[r²SCAN] tetragonal Ta2W3Sn2 (space group I4/mmm, #139): magnetization M = 0.0 μ_B/atom
[r2SCAN+SOC] tetragonal AgIn3P2Te2 (space group P-4m2, #115) (remark: The undoped crystal's own electrons and holes change the coefficient by 10 μV/K or more up to 10¹⁹ per cm³ at 600 K and up to 10²⁰ at 900 K, and the second set's often at heavier doping and lower temperature too. Those values, of which some even have their sign reversed, hang on the gap, and on giving electrons and holes the same relaxation time. r2SCAN usually makes a gap too narrow. HSE06 gives these bands a gap of 0.60 eV): thermopower of the undoped material at 300 K assuming DOS-proportional scattering = -403 μV K⁻¹, thermopower of the undoped material at 600 K assuming DOS-proportional scattering = -184 μV K⁻¹, thermopower of the undoped material at 900 K assuming DOS-proportional scattering = -116 μV K⁻¹
[r2SCAN+rVV10] film of ZrC(100) [Fm-3m] on Ba2NF(0001) [R-3m]: shortest distance across the interface = 2.20 Å, interface dipole potential = 1.33 eV
[r2SCAN+rVV10] monoclinic Rb2Tl2Se3 (space group C2/m, #12): electric field gradient V_zz at Rb = 6.00 ×10²¹ V/m², EFG asymmetry (Rb) = 0.40, magnitude of e²qQ/h at the Rb site = 19.4 MHz, highest-frequency Rb NQR line = 9.93 MHz, electric field gradient V_zz at Tl = -18.0 ×10²¹ V/m², EFG asymmetry (Tl) = 0.06
[HSE06] orthorhombic Cu2GeSeS2 (space group Imm2, #44): theoretical E_g (direct) = 0.72 eV, theoretical SOC-corrected band gap = 0.72 eV
[r2SCAN+rVV10 shifted to the HSE06 gap] monoclinic Cs3Pm2TbSe6 (space group C2/m, #12): index of refraction at 589 nm for light polarized perpendicular to the ab-plane = 2.36, RI at 589 nm (along b) = 2.48, refractive index along the a axis at 589 nm = 2.48
[r²SCAN] NaLiV2O6 (space group C2/c): crystal density = 2.84 g cm⁻³, energy relative to the most stable decomposition products = -6 meV per atom, atomisation energy per atom = 5.43 eV atom⁻¹
[r²SCAN] Pd8Ga2Sn (space group C2/m): number of electrons in occupied 4d states per Pd atom = 9.3, centre of gravity of the occupied Pd 4d states with respect to the Fermi energy = -2.88 eV, number of electrons in occupied 4s states per Ga atom = 1.1, centre of gravity of the occupied Ga 4s states with respect to the Fermi energy = -7.13 eV, number of electrons in occupied 4p states per Ga atom = 2.0, centre of gravity of the occupied Ga 4p states with respect to the Fermi energy = -3.90 eV
[r²SCAN] tetragonal NbVRu (space group P4/nmm, #129): shear modulus μ = 55.0 GPa, modulus of elasticity = 153 GPa, Poisson's ratio ν = 0.39, crystal density = 9.02 g cm⁻³, bulk modulus = 225 GPa, Ranganathan–Ostoja-Starzewski anisotropy index = 1.1
[r²SCAN] tetragonal Zr3Ni4Sb4 (space group I-42m, #121): theoretical E_gap = 0.8 eV
[r2SCAN+rVV10] tetragonal AgAlTe2 (space group I-42d, #122): gravimetric heat capacity at constant volume (298 K) = 0.242 kJ/(kg K)
[r2SCAN+rVV10] trigonal CrTeCl (space group P3m1, #156) (remark: the magnetic order is undecided): magnetization M = 1.0 μ_B/atom
[r²SCAN] orthorhombic Ba3AgAl4 (space group Pmmn, #59): interband contribution to ε_2 at 0.5 eV = 27, interband contribution to ε_2 at 0.75 eV = 23, interband contribution to ε_2 at 1 eV = 27, interband contribution to ε_2 at 1.25 eV = 25, interband contribution to ε_2 at 1.5 eV = 20, interband contribution to ε_2 at 2 eV = 17
[r²SCAN] tetragonal La2TiPd9 (space group P4/mmm, #123): interband contribution to ε_2 at 3 eV = 22, interband contribution to ε_2 at 5 eV = 11
[r2SCAN+U] tetragonal MgFeSi4O10 (space group P4/ncc, #130): crystal density = 3.03 g cm⁻³
[HSE06] tetragonal BaCuSF (space group P4/nmm, #129), Ba-on-Cu antisite defect: (+1/0) CTL above the VBM = 2.28 eV, (+1/0) CTL below the CBM = 0.48 eV, (0/−1) CTL above the VBM = 2.49 eV, (0/−1) CTL below the CBM = 0.28 eV
[PBEsol] orthorhombic HgZn3STe3 (space group Amm2, #38) (remark: without LO-TO splitting): ω_max(Γ) = 277 cm-1
[r2SCAN+U+rVV10] Na2MoBr6 (space group R-3): ω_max = 259 cm-1, highest zone-center longitudinal optical phonon frequency = 255 cm-1, average phonon frequency = 123 cm-1, T_D derived from the average phonon frequency = 235 K, widest phononic band gap = 26 cm-1, ZPE = 22.8 meV per atom
[r²SCAN] monoclinic La3NiPd (space group P21/m, #11): optical absorption per unit volume of a small spherical particle in water between 400 and 700 nm = 20 μm²/μm³, optical absorption per unit volume of a small spherical particle in water between 700 and 1350 nm = 4.5 μm²/μm³
[r2SCAN+D3(BJ)] (110) tetragonal Ca3MgIn4 surface (space group P4/mmm, #123), 13.1 Å film (remark: doubtful: the cell's symmetry or starting geometry may have kept it from a lower structure): N(E) within ~0.2 eV of E_F = 0.373 states/eV per atom
[r2SCAN-L] monoclinic RuAsSe (space group P21, #4), +2% biaxial strain in the (001) plane: strain-induced change in total energy = 13.04 meV per atom, average in-plane normal stress (+ tensile, − compressive) = 5.740 GPa
[r2SCAN+rVV10 shifted to the HSE06 gap] triclinic C9H21P (space group P-1, #2): RI at 589 nm (vibration direction 29° from a) = 1.63, principal refractive index at 589 nm (13° from b) = 1.66, RI at 589 nm (31° from the c axis) = 1.66
[r2SCAN+D3] cubic Laves phase TaCo2: magnetization M = 1.0 μ_B/atom
[r²SCAN] delafossite ScCuO2 (space group R-3m), -1.2% uniaxial strain along [0001] (remark: without LO-TO splitting): ω_max(Γ) = 717 cm-1